Calculated properties

| formula | space group | system | functional | remark | result |
|---|---|---|---|---|---|
| Cs2Cu2IrO6 | R-3m | - | r2SCAN+U | - | (ρλ)_max (worst transport axis) 358 ×10⁻¹⁶ Ω m² |
| HgNpGe2O8 | C2/m | - | HSE06 hybrid DFT | - | calculated minimum direct energy gap 2.99 eV |
| BaAu2VSe4(001) | I222 | 8.3 Å slab | BEEF-vdW | - | net magnetic moment μ 0.12 μB per atom |
| K2PaTaO6 | P4mm | - | r2SCAN meta-GGA | - | formation enthalpy -3.13 eV/atom |
| Cr2Rh2N | R-3m | - | r2SCAN meta-GGA | - | ω_p 3.44 eV; root-mean-square Fermi velocity 2.77 ×10⁵ m/s; bulk resistivity × electron mean free path 13.4 ×10⁻¹⁶ Ω m²; ω_p,min 2.06 eV; largest intraband plasma frequency 3.95 eV; resistivity × MFP along the best axis 11.0 ×10⁻¹⁶ Ω m² |
| Ba2MgAl3Sn4 | P-4m2 | - | r2SCAN meta-GGA | - | imaginary part of the dielectric constant due to interband transitions at 3 eV 19; imaginary part of the dielectric constant due to interband transitions at 5 eV 4.5 |
| Ca on an a-HfO2 substrate | - | - | r2SCAN meta-GGA | a learned potential made the glass | work function Φ of the detached electrode 2.873 eV |
| Ca4AgAl | P4/mmm | - | r2SCAN meta-GGA | - | unscreened Drude plasma energy 4.27 eV; unscreened plasma energy (minimum over polarisation directions) 4.19 eV; lowest-energy plasmon 10.12 eV; quasi-static Q_LSPR (−ε_1/ε_2) at 633 nm 1.4; absorptance averaged over the solar spectrum in the opaque limit 30 %; visible light transmittance of a 10 nm film 56 % |
| C22H24N2O6S | P1 | - | r2SCAN+rVV10 shifted to the HSE06 gap | - | threshold energy for direct absorption of 1 per micrometer 3.34 eV; calculated E_onset − E_g 0.02 eV; threshold energy for direct absorption of 10 per micrometer 3.35 eV; coefficient of direct absorption for 589 nm light 0.00 per μm; theoretical maximum power conversion efficiency of a 0.5 μm thick solar cell from direct absorption 1.4 % |
| tetragonal Fe2B | I4/mcm | neutral B vacancy, B-rich | r2SCAN meta-GGA | - | formation energy 1.65 eV |
| C28H26Mn2N4O10 | P-1 | - | r2SCAN+rVV10 | - | shear modulus μ 7.2 GPa; tensile modulus 19.5 GPa; Poisson ratio 0.35; mass density 1.74 g/cm³; K 18.3 GPa; universal elastic anisotropy (A_U) 5.5 |
| Ba3SiO | Pm-3m | - | r2SCAN+rVV10 | - | average net Bader charge per Ba atom 1.22 e; average net Bader charge per Si atom -2.17 e; average net Bader charge per O atom -1.49 e |